Calculated properties

Formula & Symmetry & Theory & Result \\
\hline
In₃Al₂Sb₃As₂ & R3m, rhombohedral & HSE06 & cell volume V (hexagonal axes, 30 atoms) 901.1 Å³; volume per atom 30.04 Å³ \\
ZnMoS₄ & P2/c, monoclinic & OFR2 & cell volume V 245.2 Å³; number of atoms in the cell 12 \\
Zr₇TaN₈ & Fm-3m, cubic & r²SCAN & cell volume V (64 atoms) 758.4 Å³ \\
Sc₄Fe₃Ga₁₆ & P4/mmm, tetragonal & r²SCAN & cell volume V (Z = 1) 374.7 Å³; volume per atom 16.29 Å³ \\
Rb₂Y₂SeS₃ & P3m1, trigonal & r²SCAN+rVV10 & cell volume V 221.6 Å³; number of formula units Z 1; volume per atom 27.70 Å³ \\
Mo4AlSe8 & F-43m & PBEsol & cell volume V 1038 Å³; number of atoms in the cell 52 \\
YZnSi & I4₁md, tetragonal & N12 & cell volume V 224.7 Å³; number of atoms in the cell 12 \\
MnFeAl2 & I-4m2 & r²SCAN & cell volume V (8 atoms) 106.6 Å³ \\
Ga₄Bi₃Sb & P-43m, cubic & PET-MAD-S 1.6 (machine-learned potential) & cell volume V 250.7 Å³; number of atoms in the cell 8 \\
RbPu2F7 & Cmmm & r²SCAN & cell volume V 399.0 Å³; number of formula units Z 2; volume per atom 19.95 Å³ \\
Rb₂CdF₄ & I4/mmm, tetragonal & vdW-DF2 & cell volume V (Z = 2) 291.7 Å³ \\
Fe₄Al₃ & P1, triclinic & r²SCAN & cell volume V 177.4 Å³; number of formula units Z 2 \\
Cs₃AuC₄N₄ & R3c, rhombohedral & PBEsol & cell volume V (hexagonal axes, 72 atoms) 1783 Å³; volume per atom 24.77 Å³ \\
IrPtGe & F-43m & r²SCAN & cell volume V (Z = 4) 192.3 Å³ \\
MgAuAl₃ & Cmcm, orthorhombic & r²SCAN & cell volume V 355.6 Å³; number of atoms in the cell 20; volume per atom 17.78 Å³ \\
Li₁₂Mg₆Al & R-3, rhombohedral & r²SCAN+rVV10 & cell volume V (hexagonal axes, Z = 3) 1186 Å³; volume per atom 20.81 Å³ \\